{"formula": "Ti₄IrAg", "sg": "P4/mmm, No. 123", "xc": "DFT (r2SCAN)", "elastic stiffness C11 [GPa]": 274, "elastic stiffness C12 [GPa]": 80.1, "elastic stiffness C13 [GPa]": 118, "elastic stiffness C33 [GPa]": 173, "elastic stiffness C44 [GPa]": 93.9, "elastic stiffness C66 [GPa]": 67.6}
{"formula": "Zr₂InMg", "sg": "P4/mmm, No. 123", "xc": "r2SCAN+SOC", "enthalpy of formation [eV/atom]": -0.2}
{"formula": "CaWSbO6", "sg": "C2/c", "xc": "r2SCAN+U", "O 2p electron count per atom (filled states)": 5.0, "barycentre of the filled part of the O 2p band referenced to the valence band edge Ev [eV]": -4.18}
{"formula": "Sr₂Au₃Sn₅", "sg": "Ibam, No. 72", "xc": "DFT (r2SCAN)", "EFG Vzz (Sr) [×10²¹ V/m²]": 2.06, "EFG asymmetry parameter η at the Sr site": 0.41, "Sr quadrupolar coupling constant CQ (absolute value) [MHz]": 15.2, "frequency of the uppermost Sr NQR line [MHz]": 2.49}
{"formula": "CdIn2S4", "sg": "Fd-3m", "case": "electrons", "xc": "r2SCAN + spin-orbit coupling", "thermopower S with 1e+18 carriers/cm³ at 300 K [μV K⁻¹]": -248, "thermopower S with 1e+19 carriers/cm³ at 300 K [μV K⁻¹]": -90, "thermopower S with 1e+20 carriers/cm³ at 300 K [μV K⁻¹]": -24}
{"formula": "(NH₄)₂Fe(SO₄)₂·6H₂O", "sg": "P2₁/c, No. 14", "xc": "r2SCAN+U+rVV10", "shortest H–O distance [Å]": 0.98, "shortest N–H distance [Å]": 1.02, "shortest S–O distance [Å]": 1.47, "shortest Fe–O distance [Å]": 2.10}
{"formula": "Sr₃Ga₂(SeO₃)₆", "sg": "R3̄c, No. 167", "xc": "DFT (r2SCAN)", "enthalpy of formation [eV/atom]": -1.7}
{"formula": "C₁₄H₁₄Sn", "sg": "P1̄, No. 2", "xc": "DFT (r2SCAN)", "r2SCAN band gap without spin-orbit coupling [eV]": 2.84}
{"formula": "C₁₃H₁₄O₃", "sg": "P1̄, No. 2", "xc": "r2SCAN+rVV10 shifted to the HSE06 gap", "refractive index at 589 nm for light polarized at 41° to a": 1.62, "RI (λ = 589 nm, close to the ac-plane normal)": 1.80, "589 nm refractive index for polarization 44° off the c-axis": 1.89}
{"formula": "LaAcCuS₄", "sg": "P2₁/m, No. 11", "xc": "DFT (r2SCAN)", "shortest Cu–S distance [Å]": 2.25, "shortest La–S distance [Å]": 2.87, "shortest Ac–S distance [Å]": 2.98}
{"formula": "β-Ga2O3", "sg": "C2/m", "case": "S on O's site next to a vacancy of Ga", "xc": "PBE0", "remark": "S_O–v_Ga(+3) can rearrange into a lower defect; S_O–v_Ga can rearrange into a lower defect", "(+3/0) charge transition level above the VBM [eV]": 2.92}
{"formula": "GaIn₃As₄", "sg": "P3̄m1, No. 164", "case": "+1.5% shear strain between [1-100] and [0001]", "xc": "v2-sregTM", "remark": "doubtful", "mean density of states in a window of roughly ±0.2 eV centred on EF [states/eV per atom]": 0.382}
{"formula": "CrTaO₄ (chromium tantalate)", "sg": "Cmmm, No. 65", "xc": "r2SCAN+U", "Ta quadrupolar coupling constant CQ (absolute value) [MHz]": 1771, "frequency of the uppermost Ta NQR line [MHz]": 340}
{"formula": "CdSi₃ on an Al₂O₃ substrate", "xc": "r2SCAN with HSE06 band edges", "remark": "a learned potential made the glass; doubtful", "p-SBH [eV]": 4.298}
{"formula": "amorphous Sn₀.₅₂In₀.₄₈O₁.₇₆", "xc": "r2SCAN+rVV10", "remark": "a learned potential made the glass; this method failed its lab check; its conductivities tend to be low", "harmonic (Allen-Feldman) thermal conductivity at 600 K [W m⁻¹ K⁻¹]": 0.910}
{"formula": "YSb₃O₉", "sg": "P2₁/m, No. 11", "case": "at 600 K", "xc": "DFT (r2SCAN)", "phononic part of the thermal conductivity [W m⁻¹ K⁻¹]": 6.1, "lattice thermal conductivity κ_pure of isotopically pure material [W m⁻¹ K⁻¹]": 6.1, "lattice thermal conductivity κL for 100 nm grains [W m⁻¹ K⁻¹]": 4.5, "phonon thermal diffusivity [mm²/s]": 2.0, "ρc_v [MJ/(m³ K)]": 3.10, "specific-heat-weighted anharmonic phonon linewidth in percent of frequency": 2.6}
{"formula": "amorphous Al₂O₃-La₂O₃ (38 mol% La₂O₃, balance Al₂O₃)", "xc": "r2SCAN+rVV10", "remark": "a learned potential made the glass", "harmonic specific heat at 100 K [kJ/(kg K)]": 0.193, "harmonic specific heat at 150 K [kJ/(kg K)]": 0.291, "harmonic specific heat at 200 K [kJ/(kg K)]": 0.370, "harmonic specific heat at 250 K [kJ/(kg K)]": 0.432, "harmonic specific heat at 300 K [kJ/(kg K)]": 0.479, "harmonic specific heat at 400 K [kJ/(kg K)]": 0.543}
{"formula": "Sr₆Si₂O", "sg": "P2₁/c, No. 14", "xc": "DFT (r2SCAN)", "B/G": 1.45, "longitudinal acoustic velocity [km s⁻¹]": 3.99, "shear wave velocity [km s⁻¹]": 2.39, "average elastic wave velocity vm [km s⁻¹]": 2.64, "Debye characteristic temperature [K]": 249, "minimum lattice thermal conductivity [W m⁻¹ K⁻¹]": 0.49}
{"formula": "Na₂BaNb₂O₇", "sg": "I4/mmm, No. 139", "xc": "DFT-PBEsol", "electron effective mass [m_e]": 0.42}
{"formula": "Cd5HgTe6", "sg": "P31m", "xc": "r2SCAN+D3(BJ)-ATM", "enthalpy of formation [eV/atom]": -0.5}
{"formula": "Zr₂TiPt₃GeSi₂", "sg": "Imm2, No. 44", "xc": "PBEsol+DMFT", "largest local d moment surviving at long times in the paramagnet [μ_B]": 0.051, "highest instantaneous on-site magnetic moment of the d electrons [μ_B]": 1.561}
{"formula": "K₂BaCr₂O₈", "sg": "R3̄m, No. 166", "case": "holes", "xc": "HSE06 + spin-orbit coupling", "thermopower S with 1e+18 carriers/cm³ at 600 K [μV K⁻¹]": 766, "thermopower S with 1e+19 carriers/cm³ at 600 K [μV K⁻¹]": 567, "thermopower S with 1e+20 carriers/cm³ at 600 K [μV K⁻¹]": 370, "thermopower S with 1e+21 carriers/cm³ at 600 K [μV K⁻¹]": 187}
{"formula": "NaBO₂ (sodium metaborate)", "sg": "R3̄c, No. 167", "xc": "r2SCAN shifted to the HSE06 gap", "refractive index perpendicular to the c axis at 589 nm": 1.58, "refractive index nc at 589 nm": 1.48, "measured": "refractive index = 1.461 (at 589 nm, least principal value), refractive index = 1.57 (at 589 nm, middle principal value)"}
{"formula": "W₃B₂", "sg": "P4/mbm, No. 127", "xc": "DFT (r2SCAN)", "plasma energy [eV]": 6.05, "Fermi-surface rms average of vF [×10⁵ m/s]": 6.32, "electrical resistivity times electron MFP [×10⁻¹⁶ Ω m²]": 9.26, "lowest Drude plasma frequency [eV]": 5.49, "ωp,max [eV]": 6.31, "ρ0λ along the best axis [×10⁻¹⁶ Ω m²]": 8.89}